| Formula | Symmetry | Functional | Result |
|---|---|---|---|
| MnTiI5 | P2/c, monoclinic | r²SCAN+U+rVV10 | unit cell volume 509.3 Å³; number of atoms in the cell 14; volume per atom 36.38 Å³ |
| ZrTi2Ni2Pd2As4 | Pm, monoclinic | r2SCAN | volume of the conventional unit cell 177.9 Å³; number of atoms in the cell 11; volume per atom 16.17 Å³ |